- SmPdTl intermetallic (#189): r2SCAN meta-GGA permittivity at 633 nm (ε1) 2.6, permittivity at 633 nm (ε2) 22
- Zr$_6$CO$_2$N$_3$ (#12): r2SCAN meta-GGA permittivity at 633 nm (ε1) -16, permittivity at 633 nm (ε2) 9.7
- Ca$_2$Au$_5$Ga$_4$ intermetallic (#69): r2SCAN meta-GGA permittivity at 633 nm (ε1) -12, permittivity at 633 nm (ε2) 12
- Pd$_8$ZnAl$_2$ intermetallic (#12): r2SCAN meta-GGA permittivity at 633 nm (ε1) -7.7, permittivity at 633 nm (ε2) 17
- La3IrAg2 (Cmmm): r2SCAN meta-GGA permittivity at 633 nm (ε1) 0.43, permittivity at 633 nm (ε2) 15
- Ca$_2$AgAu$_4$Al$_3$ intermetallic (#115): r2SCAN meta-GGA permittivity at 633 nm (ε1) -16, permittivity at 633 nm (ε2) 12
- Mn$_2$FeCo intermetallic (#216): r2SCAN meta-GGA permittivity at 633 nm (ε1) 8.8, permittivity at 633 nm (ε2) 23
- yttrium palladium aluminum germanide (Y$_2$Pd$_4$AlGe$_3$) (#115): r2SCAN meta-GGA permittivity at 633 nm (ε1) -4.3, permittivity at 633 nm (ε2) 13
- ScNi2Ge2 (P4/nmm): r2SCAN meta-GGA permittivity at 633 nm (ε1) 0.28, permittivity at 633 nm (ε2) 16
- La$_2$IrSn intermetallic (#11): r2SCAN meta-GGA permittivity at 633 nm (ε1) 0.59, permittivity at 633 nm (ε2) 11
- La$_8$NiSn$_2$ intermetallic (#12): r2SCAN meta-GGA permittivity at 633 nm (ε1) -2.0, permittivity at 633 nm (ε2) 21
- iridium zinc germanide (IrZnGe) (#129): r2SCAN meta-GGA permittivity at 633 nm (ε1) 8.8, permittivity at 633 nm (ε2) 14